First-principles data

compound	symmetry	measured	functional	remark	formation enthalpy [eV atom⁻¹]
Bi3Ba5	P6_3/mcm	-	r2SCAN+rVV10	-	-1.16
Hf5N2	C2/c	-	DFT-PBEsol	-	-1.15
Ge3Se4	C2/m	-	DFT (r2SCAN)	-	-0.14
Hg2Ag2GeO5	C2	-	DFT (r2SCAN)	-	-0.75
HgLi8	I4/mmm	-	DFT-PBEsol	-	-0.14
LaPdZn2Al	Imm2	-	MACE-MPA-0 (machine-learned potential)	-	-0.56
In5Rh6Mn	Cmmm	-	BEEF-vdW	doubtful: it includes the strain energy of another functional's geometry	-0.39
ordered Ga0.5Al1.5O3	Imma	-	hybrid DFT (HSE06)	-	-2.83
Ga2Cu2Ni3	C2/m	-	DFT (r2SCAN)	-	-0.20
Sn4AuRu	P4/mmm	-	DFT (r2SCAN)	-	-0.10
Co3NiGeSi3	R3	-	optB86b-vdW	doubtful: it includes the strain energy of another functional's geometry	-0.46
Al3BP3As	Pmm2	-	DFT-PBEsol	-	-0.34
Ca6N3Br2Cl	P-3m1	-	DFT (r2SCAN)	-	-1.70
Bi2Sb4SeTe8	C2/m	-	SevenNet-0+D3(BJ) (machine-learned potential)	-	-0.21
CuNa2KO2	I4/mmm	-	DFT (LDA)	doubtful: it includes the strain energy of another functional's geometry	-1.28
CuRu4Sr2Sb3	P-4m2	-	hybrid DFT (HSE06)	doubtful: it includes the strain energy of another functional's geometry	-0.32
IrCaB	C2/m	-	r2SCAN+SOC	doubtful: it includes the strain energy of another functional's geometry	-0.63
In7AlO12	I41/acd	-	DFT (r2SCAN)	-	-2.00
Sr3LaPd8	R3m	-	DFT (r2SCAN)	-	-0.70
ordered Rb0.2Cs0.8F	C2/m	-	DFT (r2SCAN)	-	-2.86
GaP	P42/mnm	GaP (F-43m): formation enthalpy -24 kcal/mol (298 K)	DFT (r2SCAN)	-	-0.43
Ba2B4Se13	P2_1/c	-	DFT (r2SCAN)	-	-0.67
AlCa2F7	Pnma	-	r2SCAN+rVV10	-	-4.13
Nb2SiS10	P2_12_12	-	r2SCAN+rVV10	-	-0.74
Hf3S4SeTe	Cm	-	DFT (LDA)	doubtful: it includes the strain energy of another functional's geometry	-1.47
Na9AsTe3	Pm-3m	-	PET-OMat-S (machine-learned potential)	-	-0.76
Fe6Ge5	C2/m	-	DFT (r2SCAN)	-	0.05
Hf2In4SiO12	P1	-	DFT-PBEsol	-	-2.39
K6MgTa2P6O24	R-3	-	r2SCAN+rVV10	-	-2.68
BeNdRbF6	P2_1/m	-	DFT (r2SCAN)	-	-3.86
Cr2Ca3Si3O12 garnet	-	formation enthalpy -6034.6 kJ/mol, or -3.1272 eV/atom (uvarovite, 298 K)	DFT-PBE	-	-2.75
PdNi2InSb	P3m1	-	DFT (r2SCAN)	-	-0.25